KUO3 [Pm-3m] / r2SCAN+U (remark: without LO-TO splitting) / highest optical phonon frequency at Γ 442 cm-1
C15 ZrZn2 [Fd-3m] / r²SCAN / D_calc 7.42 g/cm^3 / formation energy ΔE_cp relative to the most competing phases -52 meV per atom / atomization energy per atom 3.25 eV/atom / density of states at the Fermi level 0.44 per eV per atom; vs experimental value: density 7.16 g/cm³ (cubic)
C6H10Cu4I4N8S2 [P-1] / r2SCAN+rVV10 / K_0 17 GPa
La2ZnPtO6 [P2_1/c], Zn vacancy / DD-RSH-CAM (remark: further charges may be stable) / (−/2−) charge transition level above the VBM 0.79 eV / (−/2−) charge transition level below the CBM 3.48 eV
Mg3Pd7 [C2/m] / r²SCAN / ε_2^inter(0.5 eV) 62 / ε_2^inter(0.75 eV) 40 / ε_2^inter(1 eV) 29 / ε_2^inter(1.25 eV) 27 / ε_2^inter(1.5 eV) 24 / ε_2^inter(2 eV) 20
Zr4ZnC2S [P-6m2] / r²SCAN / average QTAIM charge of Zr 1.72 e / average QTAIM charge of Zn -1.04 e / average QTAIM charge of C -2.21 e / average QTAIM charge of S -1.40 e
Sr3SbBO3 [P6_3/mmc], C substituting for Sb / r2SCAN with HSE06 band edges / photoluminescence linewidth at 300 K for recombination of a valence-band hole with the defect in charge state -1 0.44 eV
Ti2CSe [P63/mmc] / r²SCAN / spectral position of the reflectivity minimum 440 nm / dip reflectivity R_dip 32 %